formula  symmetry  case  experiment  functional  result
FeRh9Zn2  No. 123  -  -  DFT (r2SCAN)  energy above the convex hull 80 meV per atom; cohesive energy 4.84 eV/atom; density of states at the Fermi energy 1.00 per eV per atom; Sommerfeld parameter γ from the bare DOS at EF 28.2 mJ/(mol K²); density 11.33 g/cm³
Sc2PdCu2  No. 127  -  -  DFT (r2SCAN)  energy above the convex hull 97 meV per atom; cohesive energy 4.40 eV/atom; density of states at the Fermi energy 0.76 per eV per atom; Sommerfeld parameter γ from the bare DOS at EF 8.90 mJ/(mol K²); density 6.50 g/cm³
MnCo3Si4  No. 146  -  -  DFT (r2SCAN)  energy above the convex hull 32 meV per atom; cohesive energy 4.93 eV/atom; density of states at the Fermi energy 0.07 per eV per atom; Sommerfeld parameter γ from the bare DOS at EF 1.28 mJ/(mol K²); density 6.61 g/cm³
Ti2FeCoSb2  No. 115  -  -  DFT (r2SCAN)  energy above the convex hull 28 meV per atom; cohesive energy 4.47 eV/atom; density of states at the Fermi energy 0.33 per eV per atom; Sommerfeld parameter γ from the bare DOS at EF 4.74 mJ/(mol K²); density 7.28 g/cm³; formation energy E_f calculated with spin–orbit coupling (SOC) -0.488 eV/atom
NbRu4Al3  Cmmm  -  -  PBEsol+DMFT  electronic specific heat coefficient 8.496 mJ/(mol K²)
Rb2TaPd3S6  No. 69  -  -  DFT (r2SCAN)  energy above the convex hull 7 meV per atom; cohesive energy 4.27 eV/atom; density of states at the Fermi energy 0.44 per eV per atom; Sommerfeld parameter γ from the bare DOS at EF 12.5 mJ/(mol K²); density 4.93 g/cm³; formation energy E_f calculated with spin–orbit coupling (SOC) -0.978 eV/atom
LaYRuPd  No. 216  -  -  PBEsol+DMFT  electronic specific heat coefficient 7.028 mJ/(mol K²)
HfZr2TiN  No. 123  -  -  DFT (r2SCAN)  energy above the convex hull 93 meV per atom; cohesive energy 6.22 eV/atom; density of states at the Fermi energy 1.02 per eV per atom; Sommerfeld parameter γ from the bare DOS at EF 12.00 mJ/(mol K²); density 8.02 g/cm³; formation energy E_f calculated with spin–orbit coupling (SOC) -0.779 eV/atom
YNi2Sn2  P4/nmm  -  -  DFT (r2SCAN)  energy above the convex hull 14 meV per atom; cohesive energy 4.49 eV/atom; density of states at the Fermi energy 0.50 per eV per atom; Sommerfeld parameter γ from the bare DOS at EF 5.85 mJ/(mol K²); density 7.72 g/cm³; formation energy E_f calculated with spin–orbit coupling (SOC) -0.503 eV/atom
Rh2Pd5Pt5  No. 12  -  -  DFT (r2SCAN)  energy above the convex hull 21 meV per atom; cohesive energy 5.00 eV/atom; density of states at the Fermi energy 1.10 per eV per atom; Sommerfeld parameter γ from the bare DOS at EF 31.0 mJ/(mol K²); density 15.85 g/cm³; formation energy E_f calculated with spin–orbit coupling (SOC) -0.015 eV/atom
YCoC  No. 131  double counting: fixed, bands: pbesol, kelvin: 600  YCoC (P42/mmc): band gap 0 eV (a metal, no gap), Sommerfeld coefficient 14.01 mJ/(mol K²)  PBEsol+DMFT at 600 K with a fixed double counting, paramagnetic  DMFT bandgap Eg in the PM phase 0.0 eV; DMFT mass renormalization 2.17; coefficient of the T-linear electronic heat capacity per formula unit in DMFT 18.3 mJ/(mol K²); maximum persistent local magnetic moment along one axis in the paramagnetic state (DMFT) 0.61 μB; maximum DMFT instantaneous local moment √⟨m_z²⟩ 1.52 μB
Y8Sn3Te4Se  No. 166  -  -  r2SCAN+rVV10  energy above the convex hull 7 meV per atom; cohesive energy 5.06 eV/atom; density of states at the Fermi energy 0.25 per eV per atom; Sommerfeld parameter γ from the bare DOS at EF 9.6 mJ/(mol K²); density 5.94 g/cm³; formation energy E_f calculated with spin–orbit coupling (SOC) -1.438 eV/atom